DFT results

Fe9Rh3B4 (Pm) was studied in r²SCAN, where its formation energy equals -0.20 eV atom⁻¹.

Within SG4, the sodium rubidium bismuth sulfide NaRbBi2S4 (C2) (remark: doubtful: it includes the strain energy of another functional's geometry) is found to have a formation energy of -0.64 eV atom⁻¹.

Within r2SCAN+U, O3-NaTiO2 (R-3m) is found to have a formation energy of -2.73 eV atom⁻¹.

wolframite-type scandium tantalate was studied in r²SCAN, where its formation energy equals -3.48 eV atom⁻¹.